Calculated properties

Li2O in Fm-3m, at 2 GPa; GW (G0W0@PBE); calculated direct gap Eg,dir: 8.090 eV
zinc-blende AlP in F-43m, +1.6% biaxial strain in the (110) plane, other dimensions held; WC; frequency of the lowest Γ-point optical mode (negative values denote imaginary frequencies): 415.2 cm-1
Ba2PdUO6 in C2/m; r2SCAN+rVV10; mean atomic volume: 15.9 A^3/atom
NbPdPt in Imm2, No. 44; DFT (r2SCAN); net magnetic moment μ: 0.00 μB/atom